Computed values

1. MnIn18Ga17As35Se (Pm): r2SCAN+rVV10 unit-cell volume (72 atoms) 1822 Å³
2. Sc2GaAlN4 (Cm, #8): PBEsol unit-cell volume 162.0 Å³, number of formula units Z 2
3. PdPbF6 (R-3, #148): r2SCAN+rVV10 unit-cell volume (hexagonal axes, 24 atoms) 352.3 Å³
4. TiTaNbAl9 (Fmm2, #42): SevenNet-0 (machine-learned potential) unit-cell volume (48 atoms) 767.6 Å³
5. Pd8TeS (P-4): HSE12s unit-cell volume 158.6 Å³, number of formula units Z 1
6. Nb2CSi (Pmm2, #25): PET-MAD-S 1.6 (machine-learned potential) unit-cell volume (4 atoms) 57.81 Å³
7. GePBr7 (R3, #146): r2SCAN+rVV10 unit-cell volume (hexagonal axes) 929.6 Å³, number of formula units Z 3
8. YScO3 (yttrium orthoscandate) (R3, #146): SevenNet-0 (machine-learned potential) unit-cell volume (hexagonal axes, Z = 6) 421.3 Å³
9. In3GaSb4 (R3m, #160): PET-MAD-S 1.6 (machine-learned potential) unit-cell volume (hexagonal axes) 1608 Å³, number of formula units Z 6, volume per atom 33.50 Å³
10. ScFeIr (Imma, #74): r2SCAN unit-cell volume 187.8 Å³, number of formula units Z 4, volume per atom 15.65 Å³
11. MgNiO2 (R-3m, #166): PBEsol unit-cell volume (hexagonal axes, Z = 3) 110.1 Å³
12. 2H-aluminium phosphide: LDA unit-cell volume (4 atoms) 80.04 Å³, volume per atom 20.01 Å³
13. TiTaSi2 (P2/m): SG4 unit-cell volume (4 atoms) 60.29 Å³, volume per atom 15.07 Å³
14. Ru3AuAlB7 (Pm): PBEsol unit-cell volume 120.6 Å³, number of atoms in the cell 12, volume per atom 10.05 Å³
15. Li5FeSi2O8 (C2, #5): r2SCAN+U unit-cell volume (32 atoms) 334.1 Å³
16. Sb4SSe5 (C2/m): PBEsol unit-cell volume 547.3 Å³, number of formula units Z 2, volume per atom 27.36 Å³
17. Nd3CoAlS7 (P63): r2SCAN unit-cell volume 526.3 Å³, number of formula units Z 2
18. β-quartz GeO2 (P6222): PBEsol unit-cell volume (Z = 3) 148.0 Å³, volume per atom 16.45 Å³
19. NiAs-type nickel monotelluride: r2SCAN unit-cell volume 73.00 Å³, number of atoms in the cell 4
20. LiNdO2 (P21/c, #14): r2SCAN unit-cell volume (16 atoms) 197.8 Å³, volume per atom 12.36 Å³
21. Na2In2GeS6 (Cc, #9): vdW-DF3-opt2 unit-cell volume 1105 Å³, number of atoms in the cell 44
22. GaAs (gallium(III) arsenide) (P42/mnm, #136): PBEsol unit-cell volume 194.6 Å³, number of formula units Z 4
23. Sr6SeS5 (C2/m, #12): r2SCAN+rVV10 unit-cell volume (Z = 2) 665.8 Å³
24. La4PtTe3 (Cmmm): HSE06 unit-cell volume 522.4 Å³, number of atoms in the cell 16
25. Hf3ZrTi2N6 (C2/m): PBEsol unit-cell volume (Z = 2) 259.9 Å³
26. Sc2AlN3 (C2/m, #12): HSE06 unit-cell volume (24 atoms) 248.4 Å³
27. TiCuAl (Imma, #74): PBEsol unit-cell volume 170.4 Å³, number of formula units Z 4
28. Sr2AlPbBi4 (Pmma, #51): r2SCAN unit-cell volume 492.9 Å³, number of atoms in the cell 16, volume per atom 30.81 Å³
29. LiYSe2 (R-3m, #166): PBEsol unit-cell volume (hexagonal axes) 266.8 Å³, number of atoms in the cell 12, volume per atom 22.23 Å³
30. GaAl5Sb5As (Pmm2): PET-MAD-S 1.6 (machine-learned potential) unit-cell volume 339.1 Å³, number of atoms in the cell 12
31. calcium metagermanate perovskite (Pnma, #62): B3LYP unit-cell volume 212.2 Å³, number of atoms in the cell 20
32. BaTaSbO6 (P-31c, #163): r2SCAN unit-cell volume (18 atoms) 284.6 Å³